Formula  Space group  Method  Minimum waveguide pitch (two guides, λ = 1550 nm) [nm]
Al2SiS  I-42d  MPB, on r2SCAN with the gap of HSE06  1237